crystal  space group  method  remark  result
Pt3GeSe5  P-1  r2SCAN+rVV10  -  unit cell volume (Z = 2) 369.7 Å³
MnCu3Te2Se2  Cmm2  PBEsol  -  unit cell volume 354.8 Å³; number of atoms in the cell 16
calcium titanium rhenium oxide Ca2TiReO6  P21/c  r2SCAN+U  -  unit cell volume 229.4 Å³; number of atoms in the cell 20
intermetallic PdCuSn2  R3  r2SCAN  -  unit cell volume (hexagonal axes, 36 atoms) 701.4 Å³
CaPtGeSi2  I4mm  PET-OMat-S (machine-learned potential)  -  unit cell volume (10 atoms) 187.9 Å³
MgZnO2  R3m  r2SCAN  -  unit cell volume (hexagonal axes) 284.2 Å³; number of formula units Z 6
GeO2  Pna21  PBEsol  -  unit cell volume (12 atoms) 186.8 Å³
lithium platinum phosphide Li2PtP2  P4/mbm  r2SCAN  -  unit cell volume (Z = 2) 149.4 Å³
PbCO3  R3m  PBEsol  -  unit cell volume (hexagonal axes, 15 atoms) 195.0 Å³; volume per atom 13.00 Å³
intermetallic IrNiFe2Ag3  Cm  HSE06  -  unit cell volume 213.1 Å³; number of formula units Z 2; volume per atom 15.22 Å³
SnO2  Pbca  PBEsol  -  unit cell volume 305.7 Å³; number of atoms in the cell 24; volume per atom 12.74 Å³
A15 V3Ge  Pm-3n  SevenNet-0 (machine-learned potential)  -  unit cell volume (8 atoms) 108.3 Å³; volume per atom 13.54 Å³
CsCuAlF6  C2  SevenNet-0 (machine-learned potential)  -  unit cell volume (Z = 2) 311.5 Å³
titanium oxide Ti3O  P6322  r2SCAN  -  unit cell volume 108.3 Å³; number of atoms in the cell 8
rhodium palladium silicide Rh4PdSi2  R-3m  MACE-MPA-0 (machine-learned potential)  -  unit cell volume (hexagonal axes) 302.8 Å³; number of formula units Z 3
intermetallic LiHfPd  P4/nmm  r2SCAN  -  unit cell volume (Z = 2) 102.4 Å³
Na3(SO4)Br  R3m  PBE  -  unit cell volume (hexagonal axes) 496.5 Å³; number of atoms in the cell 27; volume per atom 18.39 Å³
Ag2GaBS4  I-4  PET-MAD-S 1.6 (machine-learned potential)  -  unit cell volume (16 atoms) 301.2 Å³
Li7Mg  P-6m2  PBEsol  doubtful: the k-mesh, or the interpolation on it, may be too coarse  unit cell volume (8 atoms) 160.8 Å³; volume per atom 20.10 Å³
gallium sulfide Ga2S5  I4/m  HSE06  -  unit cell volume (14 atoms) 299.6 Å³
silver molybdenum oxide Ag2MoO4  Fd-3m  HSE06  -  unit cell volume 826.5 Å³; number of atoms in the cell 56
Al2O3  R-3  PBE  -  unit cell volume (hexagonal axes) 275.4 Å³; number of atoms in the cell 30
zirconium sulfide Zr3S  Cmcm  r2SCAN  -  unit cell volume (16 atoms) 313.0 Å³
V4WC4P  R-3m  LDA  -  unit cell volume (hexagonal axes) 295.8 Å³; number of atoms in the cell 30; volume per atom 9.861 Å³
KCr2F6  Fdd2  r2SCAN+U  -  unit cell volume 1141 Å³; number of formula units Z 8
MgZn2Se2Te  Cm  HISS  -  unit cell volume 310.3 Å³; number of formula units Z 2
Si3P4  Fd-3m  r2SCAN  -  unit cell volume 955.7 Å³; number of atoms in the cell 56
double perovskite Cs2NaFeCl6  Fm-3m  vdW-DF3-opt2  -  unit cell volume (Z = 4) 1079 Å³
MgY2GeO6  R-3  PBEsol  -  unit cell volume (hexagonal axes, Z = 3) 327.9 Å³
intermetallic Nb12In3Ga  Pmmm  r2SCAN  -  unit cell volume (16 atoms) 293.3 Å³; volume per atom 18.33 Å³
intermetallic Nb5Fe4Pd  C2/m  PBEsol  -  unit cell volume (Z = 4) 570.8 Å³
RbScGeCl6  P312  PBEsol  -  unit cell volume 276.9 Å³; number of formula units Z 1